Computed values

* Ti2N2S in P63/mmc: r²SCAN quadrupole coupling size (N) 0.096 MHz, highest NQR line (N) 0.072 MHz, field gradient Vzz (S) 2.39 ×10²¹ V/m², field gradient's asymmetry (S) 0.00, quadrupole coupling size (S) 4.00 MHz, highest NQR line (S) 2.00 MHz